Calculated properties

compound; space group; functional; remark; result
TiReFeNi; P4mm, #99; LDA; "doubtful; another spin order may be lower"; magnetic moment per formula unit 0.83 μB
Au2SbO3; Pnn2, #34; r2SCAN+rVV10; -; total magnetic moment 0.00 μB per formula unit
MnCo7; Im-3m; r²SCAN; -; magnetic moment 16.99 μB/formula unit
Na3BaSrN; P21/m, #11; r²SCAN; -; magnetic moment per formula unit 0.00 μB